Computed values

r²SCAN gives FeAg$_2$O$_3$ (Cmc2$_1$) a total spin moment per formula unit of 0.00 μB. r²SCAN predicts that AlHf$_4$Si (I422) has a total spin moment per formula unit of 0.00 μB.